Calculated properties

When In2Al3P5 (R3m) is calculated with DFT-PBEsol, the harmonic mean of the directional hole effective masses is 0.284 m₀, the modulus of rigidity (Hill average) is 39.27 GPa, the E_VRH is 100.9 GPa, the elastic stiffness constant C11 is 137.6 GPa and the elastic stiffness constant C12 is 51.66 GPa.

When monoclinic Ga2La4O9 (P21/c) is calculated with DFT-r2SCAN, the highest LO frequency of the IR-active modes is 772 cm^-1.

We ran PET-OMat-S (machine-learned potential) on rhombohedral HgCd4S5 (R3m) (at 8 GPa) and found that its lowest optical-branch frequency at the BZ center (negative for an imaginary mode) is 16.35 cm^-1.

When carbon replacing nitrogen (next to 6 Nb) in hexagonal Nb2Ta3N5 (P-6m2) (doped with 6.67% carbon) is calculated with OFR2, the DOS near E_F (about ±0.4 eV) is 0.218 states/eV per atom.

When Dy5Au2Sb (I4/mcm) is calculated with DFT-r2SCAN, the G-modulus is 28 GPa and the Young's modulus (Y) is 74 GPa.

When monoclinic Ni2Ba2ClF7 (P21/m) is calculated with r2SCAN+U, the elastic stiffness constant C44 is 40.4 GPa, the elastic stiffness constant C55 is 27.1 GPa, the elastic stiffness constant C66 is 29.0 GPa, the elastic stiffness constant C15 is 7.0 GPa, the elastic stiffness constant C25 is 0.0 GPa and the elastic stiffness constant C35 is -11.6 GPa.

We ran PBE0 on zirconium replacing gallium next to nitrogen replacing oxygen in monoclinic Ga2O3 (remark: N_O–Zr_Ga(+5) may not be converged; the host may rearrange around N_O–Zr_Ga(+5)) and found that its binding energy E_b (energy released on pairing) for N_O^{4+} + Zr_Ga^{1+} ⇌ (N_O-Zr_Ga)^{5+} is -2.38 eV.

We ran MACE-MPA-0 (machine-learned potential) on Hf3TaN4 (Pmm2) (+2.25% uniaxial strain along [100]) and found that its elastic strain energy is 7.189 meV atom⁻¹ and its uniaxial stress (tension positive) is 8.880 GPa.

When beta-ZrSi (Cmcm) is calculated with DFT-r2SCAN, the plasma energy ħω_p is 3.7 eV, the RMS Fermi speed is 0.61 ×10⁶ m/s, the D(E_F) including both spins is 0.24 per eV per atom, the electron–phonon coupling constant λ is 0.17, the λ_tr is 0.17 and the median phonon energy weighted by α_tr²F(ω)/ω is 23 meV.

When orthorhombic ZnIrNi2 (Pmm2) is calculated with DFT-r2SCAN, the intensity reflection coefficient at 450 nm is 60 %, the intensity reflection coefficient at 550 nm is 63 %, the intensity reflection coefficient at 633 nm is 66 % and the intensity reflection coefficient at 650 nm is 66 %.

We ran DFT-r2SCAN on orthorhombic Pt5Co2Fe (Pbam) and found that its μ_0M is 0.94 T and its degree of spin polarisation at the Fermi energy is -37 %.

We ran r2SCAN+rVV10 on rhombohedral CrBiTe2 (R-3m) and found that its D(E_F) with spin-orbit interaction is 0.29 per eV per atom.

When triclinic SnZn2SiAs4 (P1) is calculated with PET-OMat-S (machine-learned potential), the bulk modulus B is 55 GPa.

When monoclinic VTi4S8 (C2/m) is calculated with DFT-r2SCAN, the formation enthalpy is -1.56 eV/atom.

When monoclinic Na2Mg2(C2O4)3·2H2O (P21/c) is calculated with r2SCAN+rVV10, the elastic stiffness constant C46 is 1.7 GPa.

We ran r2SCAN and r2SCAN+rVV10 on monoclinic CdAg2GeTe2Se2 (C2) and found that its low-frequency dielectric constant is 13.3.

We ran r2SCAN+DMFT at 600 K with a fixed double counting on Cr23C6-type Al3Co20B6 and found that its magnetic-ion share of the DMFT DOS at the gap edge where that share is smaller (0 if gapless or if a wide band sets the gap) is 0.00 % and its average long-lived magnetic moment of the Co atoms from DMFT is 0.35 μ_B.

When monoclinic Pt6FeW (C2/m) is calculated with r2SCAN + SOC, the magnetocrystalline anisotropy constant is 2.02 MJ/m³, the magneto-crystalline anisotropy energy E_MCA is 1.5 meV per magnetic atom, the magnetic anisotropy field H_K is 12 T, the magnetic hardness parameter κ is 3.88, the BH_max limit is 34 kJ/m³ and the net spin magnetization is 0.41 T.

We ran r2SCAN with HSE06's shift on melt-quenched amorphous germanium-antimony-tellurium-selenium (34 at.% Ge, 23 at.% Sb, 22 at.% Te and 21 at.% Se) (remark: a learned potential made the glass) and found that its refractive index (1550 nm) is 4.619.

When tetragonal AlGa8Zn5 (I-4) is calculated with DFT-r2SCAN, the plasma frequency is 5.14 eV, the RMS Fermi velocity is 8.02 ×10⁵ m/s, the electrical resistivity times electron MFP is 16.1 ×10⁻¹⁶ Ω m², the plasma frequency along the direction where it is lowest is 4.99 eV, the maximum plasma frequency is 5.43 eV and the product of bulk resistivity and mean free path (ρ_0λ) along the optimal axis is 15.0 ×10⁻¹⁶ Ω m².

When LaScS3 (Pnma) is calculated with DFT-HSE06, the calculated energy gap is 2.79 eV.

When Ag2HgSiSe3S (Cm) is calculated with r2SCAN+rVV10, the first-neighbor distance r(Si–S) is 2.10 Å, the first-neighbor distance r(Si–Se) is 2.30 Å, the first-neighbor distance r(Ag–S) is 2.48 Å and the first-neighbor distance r(Hg–Se) is 2.63 Å.

When TiPt2S6 (R-3) (at 3 GPa) is calculated with TASK, the calculated energy gap is 0.85 eV.

We ran DFT-HSE06 on Ba4Ge3O10 (I4/mmm) (+1.5% uniaxial strain along [110], other dimensions held) and found that its lowest optical-branch frequency at the BZ center (negative for an imaginary mode) is 64.05 cm^-1.

When I4/mmm TaNi2(112) grown on Fm-3m TiN(100), fit 2 is calculated with r2SCAN+rVV10, the work of interfacial separation is 2.79 J/m2, the shortest interatomic distance across the interface is 1.82 Å and the contact potential difference Φ(film) − Φ(substrate) is 1.70 eV.

When Cmc21 ZrGeTe4(010) covered by F-43m SiGe(110) is calculated with r2SCAN+rVV10 with HSE06 band edges, the VBO (film − the substrate) is 0.203 eV and the CBO (film − the substrate) is 0.573 eV.

We ran DFT-r2SCAN on GeP4 (P21/c) and found that its real part of the dielectric constant at a wavelength of 633 nm is 14 and its absorptive part ε_2 of the complex permittivity for 633 nm light is 22.

We ran DFT-r2SCAN on tetragonal NiK2Sr2O2S2 (I4/mmm) (fixed Sr2K2NiO2Se2 cell) and found that its average nearest-neighbor distance is 2.631 Å and its average distance from the S site to its 9 nearest neighbors is 3.203 Å.

We ran DFT-HSE06 on TiW3B4 (Pmm2) (remark: doubtful: it includes the strain energy of another functional's geometry) and found that its formation enthalpy is -0.63 eV/atom.

We ran DFT-r2SCAN on WFeSi (Pnma) and found that its abs(m_spin) on Fe (SOC) is 2.07 μ_B.

We ran r2SCAN, quasi-harmonic to first order on rhombohedral CaHfB2O6 (R-3) and found that its direction-averaged linear expansion coefficient α_L(300 K) computed with the r2SCAN functional is 5.8 10⁻⁶/K, its r²SCAN mean coefficient of linear thermal expansion (CLTE) between 300 and 1000 K is 7.1 10⁻⁶/K, its Grüneisen γ (300 K, r²SCAN) is 0.85, its r2SCAN thermal pressure coefficient at 300 K is 2.00 MPa/K, its linear thermal expansion coefficient along the a axis at 300 K (r2SCAN) is 2.1 10⁻⁶/K and its axial thermal expansivity along b at T = 300 K from r²SCAN is 2.1 10⁻⁶/K.

We ran DFT-PBEsol on rhombohedral HfBi2MgO6 (R3) (remark: doubtful) and found that its harmonic mean of the directional hole effective masses is 2.552 m₀.